At the r2SCAN+rVV10 level, Ga4GeSb2Te (space group I-42m, no. 121) (at 300 K) shows a size of cubic forces relative to harmonic forces in per cent for classical thermal motion of 17, a percentage contribution of four-phonon processes to the scattering of heat-carrying phonons of 11 and a coherence contribution to lattice thermal conductivity in percent of 1. At the r2SCAN+rVV10 level, chalcopyrite CdSnAs2 (space group I-42d) (at 300 K) shows a size of cubic forces relative to harmonic forces in per cent for classical thermal motion of 19, a percentage contribution of four-phonon processes to the scattering of heat-carrying phonons of 22 and a coherence contribution to lattice thermal conductivity in percent of 2. According to r2SCAN+U, LiFe(PO4)(OH) (space group P-1) (at 600 K) has a size of cubic forces relative to harmonic forces in per cent for classical thermal motion of 23, a percentage contribution of four-phonon processes to the scattering of heat-carrying phonons of 17 and a coherence contribution to lattice thermal conductivity in percent of 25. According to r2SCAN+U, V4O7F5 (space group P1, no. 1) (at 300 K) has a size of cubic forces relative to harmonic forces in per cent for classical thermal motion of 15, a percentage contribution of four-phonon processes to the scattering of heat-carrying phonons of 11 and a coherence contribution to lattice thermal conductivity in percent of 17. At the r2SCAN+U level, MnZrO3 (space group R3c, no. 161) (at 600 K) shows a size of cubic forces relative to harmonic forces in per cent for classical thermal motion of 22, a percentage contribution of four-phonon processes to the scattering of heat-carrying phonons of 14 and a coherence contribution to lattice thermal conductivity in percent of 19. At the DFT-r2SCAN level, NaGeNbO5 (space group P21/c, no. 14) (at 600 K) shows a size of cubic forces relative to harmonic forces in per cent for classical thermal motion of 21, a percentage contribution of four-phonon processes to the scattering of heat-carrying phonons of 19 and a coherence contribution to lattice thermal conductivity in percent of 52. At the DFT-r2SCAN level, Sc2SiS (space group R-3m) (at 600 K) shows a size of cubic forces relative to harmonic forces in per cent for classical thermal motion of 22, a percentage contribution of four-phonon processes to the scattering of heat-carrying phonons of 16 and a coherence contribution to lattice thermal conductivity in percent of 2. According to r2SCAN+rVV10, Al3AsTe3 (space group Cm, no. 8) (at 300 K) has a size of cubic forces relative to harmonic forces in per cent for classical thermal motion of 17, a percentage contribution of four-phonon processes to the scattering of heat-carrying phonons of 12 and a coherence contribution to lattice thermal conductivity in percent of 0.00. At the DFT-r2SCAN level, Sc2(CN2)3 (scandium carbodiimide) (space group R-3c, no. 167) (at 600 K) shows a size of cubic forces relative to harmonic forces in per cent for classical thermal motion of 21. At the r2SCAN+U level, Ca2TaWO6 (space group R3, no. 146) (at 300 K) shows a size of cubic forces relative to harmonic forces in per cent for classical thermal motion of 15, a percentage contribution of four-phonon processes to the scattering of heat-carrying phonons of 12 and a coherence contribution to lattice thermal conductivity in percent of 17. At the DFT-r2SCAN level, LaAu2O4 (space group C2/c, no. 15) (at 300 K) shows a size of cubic forces relative to harmonic forces in per cent for classical thermal motion of 17, a percentage contribution of four-phonon processes to the scattering of heat-carrying phonons of 5 and a coherence contribution to lattice thermal conductivity in percent of 4. At the DFT-r2SCAN level, monticellite (calcium magnesium orthosilicate) (space group Pnma, no. 62) (at 300 K) shows a size of cubic forces relative to harmonic forces in per cent for classical thermal motion of 14, a percentage contribution of four-phonon processes to the scattering of heat-carrying phonons of 5 and a coherence contribution to lattice thermal conductivity in percent of 6. According to r2SCAN+rVV10, Sr2CaTe3 (space group P-3m1) (at 600 K) has a size of cubic forces relative to harmonic forces in per cent for classical thermal motion of 28, a percentage contribution of four-phonon processes to the scattering of heat-carrying phonons of 19 and a coherence contribution to lattice thermal conductivity in percent of 6. According to DFT-r2SCAN, Ba3Hf2ZrO9 (space group P-3m1, no. 164) (at 300 K) has a size of cubic forces relative to harmonic forces in per cent for classical thermal motion of 14, a percentage contribution of four-phonon processes to the scattering of heat-carrying phonons of 16 and a coherence contribution to lattice thermal conductivity in percent of 12. According to DFT-r2SCAN, Sr2NbN3 (space group C2/c, no. 15) (at 300 K) has a size of cubic forces relative to harmonic forces in per cent for classical thermal motion of 14, a percentage contribution of four-phonon processes to the scattering of heat-carrying phonons of 8 and a coherence contribution to lattice thermal conductivity in percent of 18. According to r2SCAN+U, FeV(PO4)2F2 (space group P-1) (at 300 K) has a size of cubic forces relative to harmonic forces in per cent for classical thermal motion of 14, a percentage contribution of four-phonon processes to the scattering of heat-carrying phonons of 10 and a coherence contribution to lattice thermal conductivity in percent of 7. At the r2SCAN+rVV10 level, orpiment (arsenic(III) sulfide) (at 600 K) shows a size of cubic forces relative to harmonic forces in per cent for classical thermal motion of 22, a percentage contribution of four-phonon processes to the scattering of heat-carrying phonons of 15 and a coherence contribution to lattice thermal conductivity in percent of 10. According to r2SCAN+U, Mg6NiO8 (space group Fm-3m) (at 300 K) has a size of cubic forces relative to harmonic forces in per cent for classical thermal motion of 13, a percentage contribution of four-phonon processes to the scattering of heat-carrying phonons of 4 and a coherence contribution to lattice thermal conductivity in percent of 4. At the DFT-r2SCAN level, BaAsF5 (space group P-1, no. 2) (at 300 K) shows a size of cubic forces relative to harmonic forces in per cent for classical thermal motion of 19, a percentage contribution of four-phonon processes to the scattering of heat-carrying phonons of 18 and a coherence contribution to lattice thermal conductivity in percent of 30. According to DFT-r2SCAN, Sm2O2Se (space group P-3m1, no. 164) (at 300 K) has a size of cubic forces relative to harmonic forces in per cent for classical thermal motion of 15, a percentage contribution of four-phonon processes to the scattering of heat-carrying phonons of 5 and a coherence contribution to lattice thermal conductivity in percent of 1. According to DFT-r2SCAN, Rb2PtC2 (space group P-3m1, no. 164) (at 300 K) has a size of cubic forces relative to harmonic forces in per cent for classical thermal motion of 18, a percentage contribution of four-phonon processes to the scattering of heat-carrying phonons of 19 and a coherence contribution to lattice thermal conductivity in percent of 2. According to r2SCAN+rVV10, BaAl2Se2S2 (space group Cccm, no. 66) (at 300 K) has a size of cubic forces relative to harmonic forces in per cent for classical thermal motion of 17, a percentage contribution of four-phonon processes to the scattering of heat-carrying phonons of 7 and a coherence contribution to lattice thermal conductivity in percent of 4. According to DFT-r2SCAN, ordered Mg0.5Cd0.5O (space group Cm, no. 8) (at 600 K) has a size of cubic forces relative to harmonic forces in per cent for classical thermal motion of 29, a percentage contribution of four-phonon processes to the scattering of heat-carrying phonons of 17 and a coherence contribution to lattice thermal conductivity in percent of 4. At the DFT-r2SCAN level, Ba2CrN3 (space group P-1) (at 600 K) shows a size of cubic forces relative to harmonic forces in per cent for classical thermal motion of 21, a percentage contribution of four-phonon processes to the scattering of heat-carrying phonons of 14 and a coherence contribution to lattice thermal conductivity in percent of 15. At the DFT-r2SCAN level, ilmenite cadmium titanium oxide (at 600 K) shows a size of cubic forces relative to harmonic forces in per cent for classical thermal motion of 22, a percentage contribution of four-phonon processes to the scattering of heat-carrying phonons of 14 and a coherence contribution to lattice thermal conductivity in percent of 21. According to DFT-r2SCAN, η2-CuAl (space group C2/m) (at 300 K) has a size of cubic forces relative to harmonic forces in per cent for classical thermal motion of 18, a percentage contribution of four-phonon processes to the scattering of heat-carrying phonons of 5 and a coherence contribution to lattice thermal conductivity in percent of 5. At the r2SCAN+rVV10 level, Cu4HfTe4 (space group I-42m, no. 121) (at 300 K) shows a size of cubic forces relative to harmonic forces in per cent for classical thermal motion of 19, a percentage contribution of four-phonon processes to the scattering of heat-carrying phonons of 9 and a coherence contribution to lattice thermal conductivity in percent of 2. According to DFT-r2SCAN, CdBeSe2 (space group Pna21) (at 600 K) has a size of cubic forces relative to harmonic forces in per cent for classical thermal motion of 28, a percentage contribution of four-phonon processes to the scattering of heat-carrying phonons of 16 and a coherence contribution to lattice thermal conductivity in percent of 6. At the DFT-r2SCAN level, BaCu4TiO(PO4)4 (space group P4212, no. 90) (at 600 K) shows a size of cubic forces relative to harmonic forces in per cent for classical thermal motion of 20, a percentage contribution of four-phonon processes to the scattering of heat-carrying phonons of 18 and a coherence contribution to lattice thermal conductivity in percent of 44. At the DFT-r2SCAN level, CaGaB3O7 (space group Cmme) (at 300 K) shows a size of cubic forces relative to harmonic forces in per cent for classical thermal motion of 11, a percentage contribution of four-phonon processes to the scattering of heat-carrying phonons of 14 and a coherence contribution to lattice thermal conductivity in percent of 9. According to r2SCAN+rVV10, HoSI (space group Pmmn, no. 59) (at 300 K) has a size of cubic forces relative to harmonic forces in per cent for classical thermal motion of 19, a percentage contribution of four-phonon processes to the scattering of heat-carrying phonons of 22 and a coherence contribution to lattice thermal conductivity in percent of 2. At the r2SCAN+rVV10 level, monoclinic germanium phosphide (at 300 K) shows a size of cubic forces relative to harmonic forces in per cent for classical thermal motion of 14, a percentage contribution of four-phonon processes to the scattering of heat-carrying phonons of 7 and a coherence contribution to lattice thermal conductivity in percent of 0.00.